Simulation summary

r²SCAN predicts that Cd2InO2(BO3) [Pbam, #55] has a cell volume per atom of 12 Å3/atom.

r²SCAN predicts that Sr2EuPaO6 [C2/m] has a cell volume per atom of 16 Å3/atom.

r²SCAN+rVV10 predicts that Ba5GeO4Br6 [C2/c, #15] has a cell volume per atom of 27 Å3/atom.

r²SCAN+rVV10 gives ZrSnSi2Se6 [C2, #5] a cell volume per atom of 26 Å3/atom.

r²SCAN gives Zn3TlInSe6 [R3, #146] a cell volume per atom of 26 Å3/atom.

PBEsol gives Ag6Ga4Al2Se5S7 [P1] a cell volume per atom of 22 Å3/atom.

r²SCAN+U predicts that Ti2GeO5 [P21/c, #14] has a cell volume per atom of 12 Å3/atom.

r²SCAN predicts that BaSr2TeO6 [P21/c, #14] has a cell volume per atom of 16 Å3/atom.

SevenNet-0 (machine-learned potential) predicts that TaCuPtPd [I-4m2, #119] has a cell volume per atom of 15 Å3/atom.

r²SCAN predicts that PtSO4 [I-4, #82] has a cell volume per atom of 12 Å3/atom.

MS0 predicts that BaAuSi2P3 [P21/m, #11] has a cell volume per atom of 24 Å3/atom.

HSE06 gives SrCa3Ag6In2 [R3m, #160] a cell volume per atom of 24 Å3/atom.

rev-vdW-DF2 gives TiNb3S8 [P-3m1] a cell volume per atom of 19 Å3/atom.

r²SCAN gives La4AsN3 [Pm-3m, #221] a cell volume per atom of 22 Å3/atom.

r²SCAN+U+rVV10 predicts that AgVI4 [C2/m, #12] has a cell volume per atom of 33 Å3/atom.

r²SCAN predicts that TiHf2B6 [P6/mmm, #191] has a cell volume per atom of 9 Å3/atom.